Calculated properties

Compound & Space group & Functional & Cell volume V [Å³] & Number of atoms in the cell \\
\hline
Y3PSb2 & I4/mmm & GGA-PBEsol & 316.8 & 12 \\